First-principles data

r2SCAN meta-GGA run on Lu₂Zr₄O₁₁ (lutetium zirconium oxide) in Cm, No. 8 finished: unit-cell volume (Z = 2) = 408.3 Å³
r2SCAN meta-GGA run on Ba3Ni2Ga9 in Immm finished: volume of the unit cell = 612.6 Å³, number of atoms in the cell = 28
EAM (force field) run on Co₃Cu intermetallic in C2/m, No. 12 finished: unit cell volume (Z = 2) = 90.48 Å³
DFT (PBE) run on cubic spinel CdIn₂O₄ finished: volume of the unit cell (56 atoms) = 812.6 Å³
r2SCAN meta-GGA run on Ba3CrN3 in P63/m finished: volume of the conventional unit cell = 327.9 Å³, number of atoms in the cell = 14
PET-OMat-S (machine-learned potential) run on VPdAu intermetallic in C2/c, No. 15 finished: cell volume V (12 atoms) = 182.4 Å³, volume per atom = 15.20 Å³
r2SCAN meta-GGA run on SiB₃O₆ in P-6, No. 174 finished: cell volume V = 506.0 Å³, number of atoms in the cell = 20, volume per atom = 25.30 Å³
HSE06 hybrid DFT run on WCoPtNi intermetallic in P-1, No. 2 finished: volume of the unit cell (4 atoms) = 50.62 Å³
r²SCAN+rVV10 run on 3R-Ta2CS2 in R-3m finished: unit cell volume (hexagonal axes, Z = 3) = 237.4 Å³, volume per atom = 15.83 Å³
rVV10 run on In₂Te₅ (indium telluride) in C2/m, No. 12 finished: unit cell volume = 498.1 Å³, number of atoms in the cell = 14
MEAM (force field) run on hcp Mg finished: conventional cell volume (2 atoms) = 46.35 Å³
r2SCAN meta-GGA run on PuPoO₄ in I4₁/amd, No. 141 finished: unit-cell volume (24 atoms) = 319.2 Å³